Calculated properties

Formula & Space group & Theory & Result \\
\hline
In5PSb4 & R3m & LDA & unit-cell volume (hexagonal axes) 963.8 Å³; number of atoms in the cell 30 \\
KLiRbIrH6 & F-43m & PBEsol & volume of the unit cell (40 atoms) 554.3 Å³ \\